Within r2SCAN+SOC, conduction-band electrons in Si5O25P6 (R-3, no. 148) is found to have a thermopower at 600 K for a doping level of 1e+18 cm⁻³ of -506 μV/K, a thermopower at 600 K for a doping level of 1e+19 cm⁻³ of -310 μV/K and a thermopower at 600 K for a doping level of 1e+20 cm⁻³ of -133 μV/K.
Within r²SCAN, CuNi3Ba2Si2 (P3m1, no. 156) is found to have a K0 of 77 GPa.
Within PBE0, a N–C defect pair (NB–CB) in h-BN (P6_3/mmc, no. 194) (remark: some electrons of C_B–N_B(-2) may be the host's own) is found to have a (2−/−) charge transition level above the VBM of 5.24 eV.
Pt2Ni3Ti3 (Pmmm, no. 47) was studied in r²SCAN, where its D(EF) with spin-orbit interaction equals 0.63 per eV per atom and its E_coh with spin-orbit coupling equals 5.39 eV atom⁻¹.
Within HSE06+SOC, electrons in CsCuZrSe3 (Cmcm) is found to have a thermopower at 300 K for a doping level of 1e+18 cm⁻³ of -602 μV/K, a thermopower at 300 K for a doping level of 1e+19 cm⁻³ of -404 μV/K, a thermopower at 300 K for a doping level of 1e+20 cm⁻³ of -213 μV/K and a thermopower at 300 K for a doping level of 1e+21 cm⁻³ of -49 μV/K.
A (100) surface slab of CoCdOS (roughly 11 angstroms thick, using the ordered phase's crystallographic axes, outermost cadmium atoms replaced by zinc) was studied in BEEF-vdW (remark: doubtful: the cells may differ in a second way, such as a distortion that only some of them made, so their differences needn't come from the stated change), where its magnetic moment equals 0.49 μB per atom.
Ac3LaN4 (Cmmm, no. 65) was studied in r²SCAN, where its average Bader volume of La equals 20.8 Å3, its average Bader volume of Ac equals 23.3 Å3 and its average Bader volume of N equals 18.4 Å3.
Within r²SCAN, In2PtSr5 (Pbam, no. 55) is found to have an indium site moment of 0.11 Bohr magnetons.